Formula, Space group, System, Theory, Remark, Result
tetragonal CrPd₁₂Bi₃, "P4/mmm, No. 123", -, DFT (r2SCAN), -, avg. Bader vol. (Cr) 11.3 Å³; avg. Bader vol. (Pd) 16.6 Å³; avg. Bader vol. (Bi) 18.6 Å³
baddeleyite (zirconium(IV) oxide), -, (Al_Zr + Sc_Zr) complex, hybrid DFT (HSE06), -, binding energy of the complex (positive = bound) for Al_Zr⁻ + Sc_Zr⁻ -> (Al_Zr–Sc_Zr)²⁻ -0.08 eV
C7H9N, Fdd2, -, r2SCAN+rVV10, -, hole effective mass along [001] 1.3 m0
trigonal RhCu₂Al₃, "P3̄m1, No. 164", -, PET-MAD-S 1.6 (machine-learned potential), -, frequency of the lowest Γ-point optical mode (negative values denote imaginary frequencies) 102.7 cm-1
rhombohedral SrMgPd₂, "R3̄m, No. 166", -, DFT (r2SCAN), -, ΔHf -0.59 eV per atom
orthorhombic LiBiZnO₂(SO₄), "Pnma, No. 62", -, DFT (PBEsol), -, calculated band gap Eg 3.25 eV
orthorhombic bismuth orthoniobate, "Cmc2₁, No. 36", -, DFT (r2SCAN), -, powder d_eff 10.3 pm/V; maximum SHG coefficient d for parallel pump and harmonic polarizations 18.0 pm/V; Miller coefficient 0.087 pm/V
orthorhombic SrPdGa₂Ge, "Imm2, No. 44", -, DFT (r2SCAN), -, CIE L* 78; a* value 0.00; CIE b* -1; chroma C* 1
monoclinic Nb₄VCrC₂N₄, "Cm, No. 8", +1.5% isotropic strain within the (100) plane, DFT (PBEsol), -, frequency of the lowest Γ-point optical mode (negative values denote imaginary frequencies) 167.8 cm-1
Ga5SbAs4, I-4m2, -, GW (G0W0@r2SCAN), -, calculated band gap Eg 1.18 eV
tetragonal Zn₃GaAl₁₂, "P4/mmm, No. 123", -, DFT (r2SCAN), -, ε2 at 0.5 eV excluding the intraband (Drude) term 125; ε2 at 0.75 eV excluding the intraband (Drude) term 84; ε2 at 1 eV excluding the intraband (Drude) term 30; ε2 at 1.25 eV excluding the intraband (Drude) term 16; ε2 at 1.5 eV excluding the intraband (Drude) term 15; ε2 at 2 eV excluding the intraband (Drude) term 37
monoclinic Ac₂ScCrO₆, "P2₁/c, No. 14", -, r2SCAN+U, -, ΔE_hull 0.0 meV atom⁻¹; crystal density 8.23 g/cm³; formation energy per atom including spin-orbit coupling -3.550 eV per atom
orthorhombic WAlGe, "F222, No. 22", -, DFT (r2SCAN), -, avg. Bader vol. (W) 21.5 Å³; avg. Bader vol. (Al) 6.8 Å³; avg. Bader vol. (Ge) 16.7 Å³
orthorhombic Y₇Ni₂Se₂, "Imm2, No. 44", -, DFT (r2SCAN), -, V/N 24.8 Å3/atom
trigonal Na₁₄Mn₂O₉, "P3̄, No. 147", -, r2SCAN+U, -, phonon cut-off frequency ν_max 503 cm-1; mean phonon frequency 252 cm-1; Debye temperature θD from the average phonon frequency 484 K; largest frequency gap in the phonon band structure 26 cm-1; phonon zero-point energy EZP 46.9 meV atom⁻¹; cv at 298 K 0.946 J/g·K
MnScInS4, Imma, -, DFT (r2SCAN), -, In a-axis RMS displacement at 298 K 0.099 Å; √⟨u_b²⟩ of In at 298 K 0.096 Å; r.m.s. amplitude of thermal vibration of In along the c-axis at T = 298 K 0.098 Å; S a-axis RMS displacement at 298 K 0.100 Å; √⟨u_b²⟩ of S at 298 K 0.098 Å; r.m.s. amplitude of thermal vibration of S along the c-axis at T = 298 K 0.102 Å
Dy₂O₃(110) (Ia3̄) covered by CrO₂(100) (P4₂/mnm), -, -, r2SCAN+rVV10, this method failed a lab check: work of separation, ideal work of separation (W_sep) 1.32 J m-2
orthorhombic K₅OBrCl₂, "Immm, No. 71", -, r2SCAN+rVV10, -, Cl 3p PDOS per atom integrated over occupied states 5.8; mean energy of the filled chlorine 3p states measured from the valence band edge -4.30 eV
tetragonal K₄BiPu₃O₁₂, "I4/mmm, No. 139", -, DFT (r2SCAN), -, ΔE_hull 27 meV atom⁻¹; atomisation energy per atom 4.90 eV per atom; crystal density 6.77 g/cm³; formation energy per atom including spin-orbit coupling -2.463 eV per atom
tetragonal SrNiN, "P4₂/mmc, No. 131", "double counting: following, bands: r2scan, kelvin: 600, wavelength: 5000", r2SCAN+DMFT at 600 K with no U on the anions, -, "energy gap of the paramagnetic phase in the DMFT optical-response calculation 0.0 eV; DMFT reflectance at 5000 nm 78 %; DMFT-calculated linear absorption coefficient for 5000 nm light 33.0 per μm; ratio of DMFT to DFT optical spectral weight up to 0.5 eV 87 %; solar-weighted absorptance of a smooth, flat surface from dynamical mean-field theory 60.7 %; T_vis of a 10 nm metal film from DMFT 71 %"
tetragonal Zr₂Ti₂PbSn, "I4mm, No. 107", -, DFT (r2SCAN), without LO-TO splitting, maximum zone-center phonon frequency (no LO-TO splitting) 274 cm-1
tetragonal BaAg₄In₂, "I4/mcm, No. 140", -, DFT (r2SCAN), -, CIE L* 80; a* value -4; CIE b* -1; chroma C* 4
cubic Ti₃Sn, "Pm3̄m, No. 221", using the Sc₃Sn cell parameters, TM, -, calculated band gap Eg 0.00 eV
Tl2SrV3F12, C2/m, -, hybrid DFT (HSE06), -, largest absolute integrated magnetization in any V atomic sphere 1.89 Bohr magnetons